crystal & symmetry & system & theory & result & measured \\
\hline
Zr$_{4}$Al$_{2}$CN & P-3m1 & - & DFT-PBEsol & density 5.585 g/cm³; mean distance to the nearest neighbour 2.443 Å; lattice constant a 3.262 Å; lattice constant c 14.35 Å; mean distance from the Zr site to its 3 nearest neighbours 2.261 Å & - \\
Zr$_{2}$Te$_{3}$I & Pm & - & rev-vdW-DF2 & density 6.28 g/cm³; energy above competing phases 23 meV/atom; states at Fermi level 0.48 per eV per atom & - \\
Ba$_{3}$SnO & Imma & - & r2SCAN+rVV10 & density 5.65 g/cm³; energy above competing phases -69 meV/atom; cohesive energy 4.27 eV/atom; states at Fermi level 0.02 per eV per atom & - \\
Y$_{3}$SiTe$_{6}$ & P-1 & - & r2SCAN+rVV10 & density 5.19 g/cm³; energy above competing phases 11 meV/atom; cohesive energy 4.57 eV/atom & - \\
Th$_{2}$TlCN & I-4m2 & - & DFT (r2SCAN) & density 9.99 g/cm³; energy above competing phases 124 meV/atom; cohesive energy 6.08 eV/atom; states at Fermi level 0.22 per eV per atom & - \\
U$_{2}$PS & C2/c & - & DFT (r2SCAN) & density 9.97 g/cm³; energy above competing phases -11 meV/atom; cohesive energy 5.90 eV/atom; states at Fermi level 0.67 per eV per atom & - \\
BeAl$_{2}$Po$_{4}$ & I-4 & - & r2SCAN+rVV10 & density 6.78 g/cm³; energy above competing phases -6 meV/atom; cohesive energy 3.26 eV/atom & - \\
MnBi & P6$_{3}$/mmc & - & DFT-PBE & density 9.46 g/cm³; energy above competing phases 234 meV/atom; cohesive energy 2.99 eV/atom; states at Fermi level 0.47 per eV per atom & density 9040 kg/m³ (NiAs type) \\
Hf$_{3}$Ir & I-42m & - & DFT-PBEsol & density 15.42 g/cm³; states at Fermi level 1.07 per eV per atom & - \\
Mn$_{3}$Fe$_{2}$SiO$_{8}$ & R3m & - & r2SCAN+U & density 4.75 g/cm³ & - \\
Ca$_{3}$Fe$_{2}$O$_{5}$Cl$_{2}$ & Cmme & - & r2SCAN+U & density 3.66 g/cm³; energy above competing phases 15 meV/atom & - \\
MnMo$_{2}$O$_{4}$ & R-3m & - & r2SCAN+U & density 5.88 g/cm³; energy above competing phases -40 meV/atom & - \\
GdNiSn & Pnma & - & DFT (r2SCAN) & density 8.98 g/cm³; cohesive energy 4.63 eV/atom; states at Fermi level 0.58 per eV per atom & - \\
SrIn$_{4}$ & C2/m & - & DFT (r2SCAN) & density 5.59 g/cm³; energy above competing phases 115 meV/atom; cohesive energy 2.57 eV/atom; states at Fermi level 0.08 per eV per atom & - \\
Pd$_{5}$SnP & P4/mmm & - & DFT (r2SCAN) & density 10.37 g/cm³; energy above competing phases -34 meV/atom; cohesive energy 4.43 eV/atom; states at Fermi level 0.44 per eV per atom & - \\
Li$_{2}$CoH$_{4}$ & I4/mmm & - & DFT (r2SCAN) & density 2.57 g/cm³; energy above competing phases 33 meV/atom; cohesive energy 2.80 eV/atom; states at Fermi level 0.10 per eV per atom & - \\
BaPtO3 & P63/mmc & - & DFT (r2SCAN) & density 8.76 g/cm³; energy above competing phases 84 meV/atom; cohesive energy 4.88 eV/atom & - \\
NeArAs$_{4}$O$_{6}$ & P6/mmm & - & vdW-DF3-opt2 & density 3.21 g/cm³; energy above competing phases 127 meV/atom & - \\
LiZnSi & P-6m2 & - & DFT (r2SCAN) & density 3.66 g/cm³; energy above competing phases 100 meV/atom; cohesive energy 2.69 eV/atom; states at Fermi level 0.20 per eV per atom & - \\
rock-salt SrSe & Fm-3m & +0.75% uniaxial strain along [001] & DFT-PBEsol & density 4.627 g/cm³; mean distance to the nearest neighbour 3.095 Å; shortest distance from Se to its first shell of neighbours 3.095 Å; longest distance from Se to its first shell of neighbours 3.121 Å; mean transverse strain -0.091 % & unstrained SrSe (Fm-3m): density 4.54 g/cm³ \\
AlSnO(BO$_{3}$) & Pnma & - & r2SCAN+rVV10 & density 4.56 g/cm³; energy above competing phases 38 meV/atom; cohesive energy 6.11 eV/atom & - \\
zinc blende GaSb & - & uniaxial strain ε = -1% along [001] & DFT-PBEsol & density 5.599 g/cm³; mean distance to the nearest neighbour 2.642 Å; shortest distance from Ga to its first shell of neighbours 2.642 Å; longest distance from Ga to its first shell of neighbours 2.642 Å; mean transverse strain 0.330 % & unstrained GaSb (F-43m): density 5.619 g/cm³ (single crystal, 293 K) \\
NaLiBiSb & P2$_{1}$2$_{1}$2$_{1}$ & - & r2SCAN+rVV10 & density 5.25 g/cm³; cohesive energy 2.39 eV/atom & - \\
NaTlBi$_{2}$ & P4/mmm & - & r2SCAN+rVV10 & density 9.13 g/cm³; energy above competing phases 13 meV/atom; cohesive energy 2.34 eV/atom; states at Fermi level 0.39 per eV per atom & - \\
AuInSn & P4/nmm & - & DFT (r2SCAN) & density 9.734 g/cm³; mean distance to the nearest neighbour 2.873 Å; lattice constant a 4.685 Å; lattice constant c 6.691 Å; mean distance from the Sn site to its 4 nearest neighbours 2.895 Å & - \\
MnCrF$_{5}$ & C2/c & - & DFT-PBE & density 3.59 g/cm³; energy above competing phases 6 meV/atom; cohesive energy 4.48 eV/atom & MnCrF5 (orthorhombic): density 3.73 g/cm³ (X-ray density) \\
Na$_{7}$Lu$_{8}$AuS$_{16}$ & P2 & - & DFT (r2SCAN) & density 5.36 g/cm³; energy above competing phases 21 meV/atom; cohesive energy 4.91 eV/atom & - \\
KMg$_{2}$PCl$_{2}$ & P-3m1 & - & r2SCAN+rVV10 & density 2.04 g/cm³; cohesive energy 3.40 eV/atom & - \\
CsAgMg$_{2}$Te$_{3}$ & P4$_{2}$/mmc & - & r2SCAN+rVV10 & density 4.48 g/cm³; energy above competing phases 107 meV/atom; cohesive energy 3.02 eV/atom & - \\
Cr$_{3}$OsO$_{8}$ & C2/m & - & DFT (r2SCAN) & density 6.61 g/cm³; cohesive energy 5.39 eV/atom; states at Fermi level 0.117 per eV per atom & - \\
Li2AuBi & F-43m & - & r2SCAN+rVV10 & density 9.25 g/cm³; energy above competing phases 24 meV/atom; cohesive energy 2.85 eV/atom; states at Fermi level 0.10 per eV per atom & - \\
Ta$_{4}$Ga$_{3}$C$_{3}$ & P-3m1 & - & DFT (r2SCAN) & density 11.64 g/cm³; cohesive energy 6.78 eV/atom; states at Fermi level 0.44 per eV per atom & - \\